Simulation summary

formula	space group	theory	remark	result
BiTl2FeO6	R3	DFT-HSE06	not the ground state	magnetic moment 5.0 μB per formula unit
ZnRaTe2	No. 119	DFT-r2SCAN	-	net magnetic moment 0.00 μB/formula unit
SrCaLa2CoTe2O12	R3	r2SCAN+rVV10	another spin order may be lower	total magnetic moment per formula unit 3.00 μB
CrPbF6	No. 166	DFT-r2SCAN	another spin order may be lower	magnetic moment 2.0 μB per formula unit
Tl2CaMn2Te4	C2/m	optB88-vdW	-	total moment μ_tot 0.00 μB per formula unit
Ni4CoFeMn6	No. 139	optB86b-vdW	another spin order may be lower	net moment per formula unit 24.46 μB
HgNi4Np	No. 216	DFT-r2SCAN	-	total magnetic moment 0.00 μB/formula unit
Fe3MnMg2	No. 194	DFT-r2SCAN	the magnetic order is undecided	magnetic moment 3.11 μB/formula unit
Pd4Ba5S	No. 131	DFT-PBEsol	-	net magnetic moment 0.00 μB per formula unit
Ir5Y	No. 191	DFT-r2SCAN	-	total spin moment 0.00 μB per formula unit
BiRbF6	No. 84	PBE0	-	total moment μ_tot 0.00 μB per formula unit
BiTeI	No. 156	rev-vdW-DF2	-	total magnetic moment per formula unit 0.00 μB
TiGdC2	No. 166	DFT-PBE	-	magnetic moment per formula unit 0.00 μB
Ag2HgGeTeS3	Cm	r2SCAN+rVV10	-	magnetic moment per formula unit 0.00 μB
Zn4Co2Mn	No. 166	PBEsol+SOC	another spin order may be lower	magnetic moment per formula unit 4.24 μB
Ru3IrDy2Si4	No. 21	DFT-r2SCAN	another spin order may be lower	total magnetic moment 9.54 μB per formula unit
Hf4MnCa23O32	No. 65	r2SCAN0	the magnetic order is undecided	net moment per formula unit 5.00 μB
InCd2AgS4	No. 8	r2SCAN+rVV10	-	total magnetic moment 0.00 μB per formula unit
Mo3Fe2O8	No. 186	rev-vdW-DF2	in its own antiferromagnetic order	net magnetic moment 0.00 μB per formula unit
CrVB2	No. 38	DFT-r2SCAN	-	magnetic moment 0.00 μB per formula unit
InCuF4	No. 65	PBE+U	-	net moment 0.13 μB/formula unit
Ni5Fe2V	No. 139	rev-vdW-DF2	doubtful; another spin order may be lower	magnetic moment 5.96 μB/formula unit
TaSc2Ba3O9	No. 164	DFT-r2SCAN	-	total spin moment per formula unit 1.00 μB
BeTe	P4/nmm	r2SCAN+rVV10	-	net magnetisation per formula unit 0.00 Bohr magnetons
VAl2O4	No. 57	r2SCAN+U	-	total moment μ_tot 0.00 μB per formula unit
Ag2CoSnS4	Fmm2	SCAN	-	total spin moment 0.00 μB/formula unit
ZrSc2Ge5Se	No. 59	DFT-r2SCAN	-	net magnetisation per formula unit 0.00 Bohr magnetons
ThGe2	No. 63	DFT-r2SCAN	-	total moment μ_tot 0.00 μB per formula unit
MoSc	No. 129	DFT-r2SCAN	-	magnetic moment 0.00 μB/formula unit
Li4Hg3Sn	Im-3m	DFT-r2SCAN	-	total spin moment per formula unit 0.00 μB
ZnCuCoSr	No. 160	DFT (LDA)	-	total magnetic moment 0.41 μB/formula unit
SbVCl4I4	No. 47	PBE+D3(BJ)	another spin order may be lower	magnetic moment 0.87 μB per formula unit